Simulation summary

| formula | space group | method | result |
|---|---|---|---|
| K2FeIO6 | Fm-3m | r²SCAN | conventional cell volume (Z = 4) 482.0 Å³ |
| trigonal WTiSi2C4 | P3m1 | PBEsol | unit-cell volume 92.51 Å³; number of atoms in the cell 8 |
| trigonal HfTaVN3 | P3m1 | PBEsol | unit cell volume 60.72 Å³; number of formula units Z 1 |
| triclinic CeB2O4Br | P-1 | r2SCAN+U | unit cell volume 223.0 Å³; number of atoms in the cell 16; volume per atom 13.94 Å³ |